[PBE0 with 22% exact exchange] Lu2MgTiO6 in P21/c, no. 14, share: 22: PBE0 band gap with 22% exact exchange = 5.47 eV